Computed values

Formula; Symmetry; Theory; Result
B2 Ba1 H11 N1; No. 62; DFT (r2SCAN); "rms displacement of Ba along the a axis at 298 K 0.142 Å; rms displacement u_rms of Ba along [010] at T = 298 K 0.128 Å; Ba c-axis RMS displacement at 298 K 0.138 Å; rms displacement of B along the a axis at 298 K 0.163 Å; rms displacement u_rms of B along [010] at T = 298 K 0.148 Å; B c-axis RMS displacement at 298 K 0.149 Å"
Al1 F6 Li3; No. 223; r²SCAN0; "calculated minimum vertical gap between the valence and conduction bands 10.99 eV; density 2.51 g/cm³"